Compound	Space group	Functional	Result
CdZnTe2	P3m1	PET-OMat-S+D3(BJ) (machine-learned potential)	volume of the unit cell (4 atoms) 125.4 Å³
chalcopyrite CdSnP₂	I4̄2d	BEEF-vdW	unit cell volume (16 atoms) 425.0 Å³